DFT results

r2SCAN meta-GGA predicts that OsCa3NaO6 (R-3c, #167) has a net magnetic moment μ of 0.00 μB per atom.
r2SCAN meta-GGA gives PdHfMgLi (F-43m, #216) a mass density of 7.76 g/cm³, an energy relative to competing phases of 120 meV/atom, an energy of cohesion of 3.76 eV per atom and a total DOS at the Fermi energy of 0.54 per eV per atom.
DFT (PBEsol) predicts that PtRuTa2 (I4/mmm, #139) (remark: without LO-TO splitting) has a highest phonon wavenumber at q = 0 (without LO–TO splitting) of 208 cm^-1.
r2SCAN meta-GGA predicts that Be2B2O5 (Ccc2, #37) has a V/N of 7.5 A^3/atom.
rev-vdW-DF2 predicts that LiH3S2 (C2/m, #12) has a theoretical electronic band gap of 3.76 eV.
r2SCAN meta-GGA predicts that Ga5NiNp (P4/mmm, #123) has a ΔE_f of -0.44 eV per atom.
DFT (PBEsol) predicts that Al2CuNi (P4/mmm, #123) has a direction-averaged ρλ of 10.10 10⁻¹⁶ Ω m², a product of resistivity and electron mean free path in the ab plane of 9.945 10⁻¹⁶ Ω m², a ρλ along the c-axis of 10.41 10⁻¹⁶ Ω m², a Poisson's ratio from the Hill-averaged bulk and shear moduli of 0.311, an isotropic aggregate V_P of 6.373 km s⁻¹ and an isotropic aggregate V_S of 3.337 km s⁻¹.
Stillinger-Weber (force field) gives ordered ZnSe0.75S0.25 (P-43m, #215) an enthalpy of mixing ΔH_mix from the F-43m end members ZnSe and ZnS of 5.828 meV/atom.
r2SCAN meta-GGA gives HfMgNaH5 (R3m, #160) a net magnetic moment μ of 0.00 μB per atom.
LAK predicts that Sr4S3O (Pm-3m) (remark: doubtful: it includes the strain energy of another functional's geometry) has a ΔE_f of -2.45 eV per atom.
DFT (PBEsol) predicts that B3N2As (I-4m2, #119) (-1.6% (001) biaxial strain) has an incompressibility of 280 GPa.
r2SCAN meta-GGA gives TaAgS2 (P6_3mc, #186) a V/N of 18.1 A^3/atom.
r2SCAN meta-GGA gives Rb2SbCl6 (P4/mmm, #123) a mass density of 3.11 g/cm³, an energy relative to competing phases of -15 meV/atom and an energy of cohesion of 2.89 eV per atom.
r2SCAN meta-GGA predicts that cubic rubidium magnesium fluoride has an ε_p of occupied Rb states of -6.28 eV.
r2SCAN predicts that B-doped diamond (C) with a dopant concentration of 10^20.35 cm⁻³, annealed at 700 °C after growth at 1700 °C and a hydrogen pressure of 10^−1 bar (remark: hydrogen from H2 or its compound with the anion, whichever gives it the lower chemical potential; an upper limit) has a log10 of the number of compensating elementary charges per cm³ of 12.
DFT (PBEsol) gives VFeSb (F-43m) (remark: without LO-TO splitting) a highest phonon wavenumber at q = 0 (without LO–TO splitting) of 287 cm^-1.
r2SCAN+U predicts that CoNiBi4O8 (P4/n, #85) has a mass density of 8.53 g/cm³ and an energy relative to competing phases of 42 meV/atom.
r2SCAN, of the electrons alone, at long wavelengths gives TiSrLi2O4 (I-42m, #121) an index of refraction of 1.852 and a birefringence Δn of 0.026.
HSE06@PBE gives a sheet of Bi2S3 (two layers, parallel, S over S) a theoretical min. direct gap of 1.744 eV.
DFT (PBEsol) gives magnesium oxide (P4_2/mnm, #136) (using the ZnO cell parameters) an incompressibility of 118 GPa. When unstrained MgO (periclase, Fm-3m) is measured, the bulk modulus is 162.2 GPa.
r2SCAN+rVV10 gives TlKC4 (Cmmm, #65) a solar-weighted absorptance of a planar surface of 51 %, a localized surface plasmon resonance quality factor −ε_1/ε_2 at 633 nm of 0.48, a power reflection coefficient at 633 nm of 53 % and a difference in reflectivity between polarization directions at a wavelength of 633 nm of 69 points.
r2SCAN+rVV10 with independent particles and HSE06's gap gives CsZnAs (P63/mmc) an ion-clamped dielectric constant within the independent-particle approximation (IPA) of 8.01, a polarization anisotropy of the absorption onset of 0.99 eV, a photovoltaic efficiency limit for an absorber thickness of 500 nm of 30.9 % and an abs. coeff. (589 nm) of 15.47 per μm.
PBE with harmonic transition-state theory and trapping predicts that D in Ir with 10 ppm Ti at 500 °C and +1.2 GPa (remark: positive pressure is hydrostatic tension) has a log10(D_app [m²/s]) of -9.732.
G0W0 with spin-orbit coupling gives Tl6SI4 (P4/mnc, #128) a theoretical electronic band gap of 2.36 eV. Measurements on it find a band gap of 2.04 eV.